First-principles data

At the r2SCAN+rVV10 level, PtSc6Cl10 in P-1 shows a mean atomic volume of 23.3 A^3/atom.